Q: What does r²SCAN give for tetragonal Hf1 Sn4 V1 [I4/mcm]?
A: The TC is 386 K, the mean-field ordering temperature is 486 K, the Curie–Weiss temperature is 486 K and the spin-wave bandwidth is 466 meV.

Q: What does HSE06 give for CsNaBr2 [P4/nmm] (+0.75% biaxial strain in the (001) plane)?
A: The theoretical band gap is 5.1 eV.

Task: estimate the r2SCAN+U result for Y3MnO6 [Cmc21].
Answer: distance to the convex hull 80 meV per atom and crystallographic density Dx 5.32 g/cc

Task: estimate the PET-OMat-S (machine-learned potential) result for trigonal C3 Nb4 Ta1 V1 [P3m1].
Answer: lowest q = 0 optical phonon frequency ν_opt (minus sign if imaginary) 49.83 cm^-1

Task: estimate the r²SCAN result for rhombohedral Ag7 Bi1 Se6 [R3].
Answer: Drude plasma frequency 1.58 eV, √⟨v_F²⟩ 1.86 ×10⁵ m/s, figure of merit ρ0λ 39.4 ×10⁻¹⁶ Ω m², lowest Drude plasma frequency 1.27 eV, highest plasma frequency ωp in any direction 1.72 eV and resistivity × MFP along the best axis 34.5 ×10⁻¹⁶ Ω m²

Task: estimate the GGA-PBEsol result for tetragonal Nb7 Pt1 [I4/mmm].
Answer: DOS near EF (about ±0.2 eV) 0.793 states/eV per atom

Q: What does r2SCAN+rVV10 shifted to the HSE06 gap give for triclinic C15H13N3O5 [P-1]?
A: The n(0) is 1.95, the ε_inf is 3.82, the refractive index at 589 nm is 2.13, the birefringence in the long-wavelength limit is 0.677, the birefringence (λ = 589 nm) is 0.907 and the lowest photon energy with direct absorption coefficient α_dir ≥ 1 μm⁻¹ is 2.69 eV.

Task: estimate the r2SCAN with HSE06 band edges result for a Co-on-Mg substitution in chalcopyrite MgGeP2.
Answer: zero-phonon transition energy for hole capture by the q = -1 defect 1.41 eV, reorganization energy for hole capture by the q = -1 defect 0.20 eV, mean phonon energy ħω for hole capture at q = -1 28 meV, Huang–Rhys factor S (lower bound, hole capture, q = -1) 7.3, classical barrier ΔEb for non-radiative hole capture in the -1 charge state 1.81 eV and vertical emission energy for radiative hole capture by the -1 state 1.21 eV

Task: estimate the HSE06 result for cubic Al1 O6 Ru1 Sr2 [Fm-3m].
Answer: theoretical min. direct gap 2.10 eV

Task: estimate the r²SCAN result for HoIr [Pm-3m].
Answer: R at λ = 450 nm 29 %, R at λ = 550 nm 59 %, R at λ = 633 nm 67 % and R at λ = 650 nm 68 %

Task: estimate the r²SCAN result for Ta8W2Ru [C2/m].
Answer: R at λ = 450 nm 55 %, R at λ = 550 nm 59 %, R at λ = 633 nm 60 % and R at λ = 650 nm 60 %

Task: estimate the r²SCAN result for CuV3Se6 [P-1].
Answer: bulk modulus B0 52 GPa